compound & space group & method & result \\
\hline
Cs$_2$GeSe$_2$S & C2/m, #12 & r2SCAN + SOC & magnitude of the valence-band spin splitting 0.00 meV; spin-splitting parameter α of the valence band 0.00 eV Å; conduction-electron spin splitting 0.00 meV; coefficient α of the linear-in-k spin splitting in the conduction band 0.00 eV Å \\
Ac$_2$TeSF$_2$ & P$\bar{3}$m1, #164 & r2SCAN + SOC & magnitude of the valence-band spin splitting 0.00 meV; spin-splitting parameter α of the valence band 0.00 eV Å; conduction-electron spin splitting 0.00 meV; coefficient α of the linear-in-k spin splitting in the conduction band 0.00 eV Å \\
Rb$_2$Mg$_3$GeP$_4$ & C222, #21 & r2SCAN + SOC & magnitude of the valence-band spin splitting 5 meV; conduction-electron spin splitting 6 meV \\
CsHBrCl & Ima2, #46 & r2SCAN + SOC & magnitude of the valence-band spin splitting 2 meV; spin-splitting parameter α of the valence band 0.06 eV Å; conduction-electron spin splitting 0.00 meV \\
Hg$_2$AsCl$_2$ & C2/m, #12 & r2SCAN + SOC & magnitude of the valence-band spin splitting 0.00 meV; spin-splitting parameter α of the valence band 0.00 eV Å; conduction-electron spin splitting 0.00 meV; coefficient α of the linear-in-k spin splitting in the conduction band 0.00 eV Å \\
In$_4$Sn$_3$O$_{12}$ & P1, #1 & r2SCAN + SOC & magnitude of the valence-band spin splitting 1 meV; conduction-electron spin splitting 0.00 meV \\
NbOI$_2$Br & C2, #5 & r2SCAN + SOC & magnitude of the valence-band spin splitting 63 meV; spin-splitting parameter α of the valence band 0.47 eV Å; conduction-electron spin splitting 29 meV \\
K$_2$TlPaTe$_4$ & P2/m, #10 & r2SCAN + SOC & magnitude of the valence-band spin splitting 0.00 meV; spin-splitting parameter α of the valence band 0.00 eV Å; conduction-electron spin splitting 0.00 meV; coefficient α of the linear-in-k spin splitting in the conduction band 0.00 eV Å \\
Rb$_2$AsH & Cmcm, #63 & r2SCAN + SOC & magnitude of the valence-band spin splitting 0.00 meV; spin-splitting parameter α of the valence band 0.00 eV Å; conduction-electron spin splitting 0.00 meV; coefficient α of the linear-in-k spin splitting in the conduction band 0.00 eV Å \\
NaLiPtO$_3$ & P2$_1$/m, #11 & r2SCAN + SOC & magnitude of the valence-band spin splitting 0.00 meV; spin-splitting parameter α of the valence band 0.00 eV Å; conduction-electron spin splitting 0.00 meV; coefficient α of the linear-in-k spin splitting in the conduction band 0.00 eV Å \\
C$_{10}$H$_8$CdCl$_2$N$_2$ & Pban, #50 & r2SCAN + SOC & magnitude of the valence-band spin splitting 0.00 meV; spin-splitting parameter α of the valence band 0.00 eV Å; conduction-electron spin splitting 0.00 meV; coefficient α of the linear-in-k spin splitting in the conduction band 0.00 eV Å \\
Cs$_2$Ac$_2$Ti$_3$O$_{10}$ & I4/mmm, #139 & r2SCAN + SOC & magnitude of the valence-band spin splitting 0.00 meV; spin-splitting parameter α of the valence band 0.00 eV Å; conduction-electron spin splitting 0.00 meV; coefficient α of the linear-in-k spin splitting in the conduction band 0.00 eV Å \\
Rb2ReH9 & P-62m & r2SCAN + SOC & magnitude of the valence-band spin splitting 1 meV; conduction-electron spin splitting 0.00 meV \\
Na$_3$AcSb$_2$Se$_6$ & C2/m, #12 & r2SCAN + SOC & magnitude of the valence-band spin splitting 0.00 meV; spin-splitting parameter α of the valence band 0.00 eV Å; conduction-electron spin splitting 0.00 meV; coefficient α of the linear-in-k spin splitting in the conduction band 0.00 eV Å \\
N$_2$S$_4$O$_2$ & P$\bar{1}$, #2 & r2SCAN + SOC & magnitude of the valence-band spin splitting 0.00 meV; spin-splitting parameter α of the valence band 0.00 eV Å; conduction-electron spin splitting 0.00 meV; coefficient α of the linear-in-k spin splitting in the conduction band 0.00 eV Å \\
NaSnSbTe$_3$ & P3m1, #156 & r2SCAN + SOC & magnitude of the valence-band spin splitting 32 meV; spin-splitting parameter α of the valence band 0.39 eV Å; conduction-electron spin splitting 12 meV; coefficient α of the linear-in-k spin splitting in the conduction band 0.54 eV Å \\
Mg$_3$SnCl$_8$ & R$\bar{3}$m, #166 & r2SCAN + SOC & magnitude of the valence-band spin splitting 0.00 meV; spin-splitting parameter α of the valence band 0.00 eV Å; conduction-electron spin splitting 0.00 meV; coefficient α of the linear-in-k spin splitting in the conduction band 0.00 eV Å \\
Ba$_2$ZrW$_2$N$_6$ & R$\bar{3}$m, #166 & r2SCAN + SOC & magnitude of the valence-band spin splitting 0.00 meV; spin-splitting parameter α of the valence band 0.00 eV Å; conduction-electron spin splitting 0.00 meV; coefficient α of the linear-in-k spin splitting in the conduction band 0.00 eV Å \\
TlP$_4$N$_7$ & Pmn2$_1$, #31 & r2SCAN + SOC & magnitude of the valence-band spin splitting 8 meV; conduction-electron spin splitting 0.00 meV; coefficient α of the linear-in-k spin splitting in the conduction band 0.10 eV Å \\
MgMo$_3$S$_4$ & P$\bar{1}$, #2 & r2SCAN + SOC & magnitude of the valence-band spin splitting 0.00 meV; spin-splitting parameter α of the valence band 0.00 eV Å; conduction-electron spin splitting 0.00 meV; coefficient α of the linear-in-k spin splitting in the conduction band 0.00 eV Å \\
Li$_2$Sn$_2$S$_3$ & C2/m, #12 & r2SCAN + SOC & magnitude of the valence-band spin splitting 0.00 meV; spin-splitting parameter α of the valence band 0.00 eV Å; conduction-electron spin splitting 0.00 meV; coefficient α of the linear-in-k spin splitting in the conduction band 0.00 eV Å \\
Cd$_2$(HF$_2$)(PF$_6$)F$_2$ & P$\bar{1}$, #2 & r2SCAN + SOC & magnitude of the valence-band spin splitting 0.00 meV; spin-splitting parameter α of the valence band 0.00 eV Å; conduction-electron spin splitting 0.00 meV; coefficient α of the linear-in-k spin splitting in the conduction band 0.00 eV Å \\
Na$_2$BaMg(PO$_4$)$_2$ & P$\bar{3}$, #147 & r2SCAN + SOC & magnitude of the valence-band spin splitting 0.00 meV; spin-splitting parameter α of the valence band 0.00 eV Å; conduction-electron spin splitting 0.00 meV; coefficient α of the linear-in-k spin splitting in the conduction band 0.00 eV Å \\
BaIr$_2$P$_2$ & P3$_2$21, #154 & r2SCAN + SOC & magnitude of the valence-band spin splitting 93 meV; conduction-electron spin splitting 150 meV \\
ZrSnBr$_6$ & C2/m, #12 & r2SCAN + SOC & magnitude of the valence-band spin splitting 0.00 meV; spin-splitting parameter α of the valence band 0.00 eV Å; conduction-electron spin splitting 0.00 meV; coefficient α of the linear-in-k spin splitting in the conduction band 0.00 eV Å \\
strontium orthogermanate (Sr$_2$GeO$_4$) & Pna2$_1$, #33 & r2SCAN + SOC & magnitude of the valence-band spin splitting 0.00 meV; conduction-electron spin splitting 0.00 meV \\
CaSeO3 & Pnma & r2SCAN + SOC & magnitude of the valence-band spin splitting 0.00 meV; spin-splitting parameter α of the valence band 0.00 eV Å; conduction-electron spin splitting 0.00 meV; coefficient α of the linear-in-k spin splitting in the conduction band 0.00 eV Å \\
NaMgAlH6 & P42nm & r2SCAN + SOC & magnitude of the valence-band spin splitting 0.00 meV; conduction-electron spin splitting 0.00 meV \\
K2SeS2O6 & P21/c & r2SCAN + SOC & magnitude of the valence-band spin splitting 0.00 meV; spin-splitting parameter α of the valence band 0.00 eV Å; conduction-electron spin splitting 0.00 meV; coefficient α of the linear-in-k spin splitting in the conduction band 0.00 eV Å \\
C$_3$H$_{10}$CaCl$_2$N$_2$O$_4$ & P$\bar{1}$, #2 & r2SCAN + SOC & magnitude of the valence-band spin splitting 0.00 meV; spin-splitting parameter α of the valence band 0.00 eV Å; conduction-electron spin splitting 0.00 meV; coefficient α of the linear-in-k spin splitting in the conduction band 0.00 eV Å \\
Ag$_2$BiScSe$_4$ & P2/m, #10 & r2SCAN + SOC & magnitude of the valence-band spin splitting 0.00 meV; spin-splitting parameter α of the valence band 0.00 eV Å; conduction-electron spin splitting 0.00 meV; coefficient α of the linear-in-k spin splitting in the conduction band 0.00 eV Å \\
C$_4$H$_6$NiS$_6$ & P2$_1$/c, #14 & r2SCAN + SOC & magnitude of the valence-band spin splitting 0.00 meV; spin-splitting parameter α of the valence band 0.00 eV Å; conduction-electron spin splitting 0.00 meV; coefficient α of the linear-in-k spin splitting in the conduction band 0.00 eV Å \\